Computed values

1. Ba2Co(OH)6 (space group P21/c): r2SCAN+U rms displacement of O along the a axis at 298 K 0.125 Å, b-axis RMS displacement of O at 298 K 0.124 Å, rms vibrational amplitude of oxygen in the c direction at 298 K 0.118 Å, rms displacement of H along the a axis at 298 K 0.173 Å, b-axis RMS displacement of H at 298 K 0.183 Å, rms vibrational amplitude of hydrogen in the c direction at 298 K 0.167 Å
2. C10H16O10Zn (space group No. 2): r2SCAN+rVV10 modulus of rigidity 10.6 GPa, tensile modulus 27.9 GPa, Poisson coefficient 0.31, theoretical density 1.93 g/cm³, B 18.3 GPa, Ranganathan–Ostoja-Starzewski anisotropy index 5.2
3. amorphous As33Ge32Te35: r2SCAN with HSE06's shift (remark: a learned potential made the glass; this method failed a lab check: Tauc gap, between like materials) computed optical band gap (Tauc) 0.458 eV
4. AgBO2 (space group No. 9), Si-for-B substitution, in equilibrium with the phases into which the crystal would decompose: r2SCAN with HSE06 band edges E_form at the VBM (q = +1) 2.78 eV, E_form at the VBM (q = 0) 3.52 eV, E_form at the VBM (q = -1) 4.71 eV